According to r²SCAN, CrAgTe$_{4}$ (chromium silver telluride) (space group P2/m) (remark: not the ground state) has a density of electronic states g(E) within roughly 0.2 eV on either side of the Fermi level of 0.290 states/eV per atom, a spin polarization near E$_{F}$ of -18.45 % and a maximum local spin moment of 3.192 μB. At the r2SCAN with HSE06 band edges level, nitrogen substituting for sulfur in Au$_{3}$SbS$_{3}$ (space group R3c) shows a charge-state transition level (0/−) referenced to the VBM of 0.82 eV and a charge-state transition level (0/−) under the CBM of 1.19 eV. At the r²SCAN level, Mg$_{3}$PdPt$_{2}$ intermetallic (space group Cmmm) shows a Pd 4d contribution to N(E$_{F}$) in states per eV per Pd atom of 0.073 and a Pt 5d contribution to N(E$_{F}$) in states per eV per Pt atom of 0.099. At the r²SCAN level, YHfONS (space group P3m1) shows a net magnetic moment μ of 0.0 μB/atom.